First-principles data

Crystal, Space group, Theory, Remark, Result
Sm3RbF10, "Fm-3m, no. 225", r2SCAN, -, 1D u_rms(Rb) at 0 K 0.053 angstrom; 1D u_rms(Sm) at 0 K 0.031 angstrom; 1D u_rms(F) at 0 K 0.064 angstrom
a-Ta0.59Bi0.41Ox, -, r²SCAN+rVV10, a learned potential made the glass; this method failed its lab check; its conductivities tend to be low, thermal conductivity at 100 K from Allen-Feldman theory 0.311 W/(m·K); thermal conductivity at 150 K from Allen-Feldman theory 0.415 W/(m·K); thermal conductivity at 200 K from Allen-Feldman theory 0.493 W/(m·K); thermal conductivity at 250 K from Allen-Feldman theory 0.551 W/(m·K); thermal conductivity at 400 K from Allen-Feldman theory 0.648 W/(m·K); thermal conductivity at 500 K from Allen-Feldman theory 0.679 W/(m·K)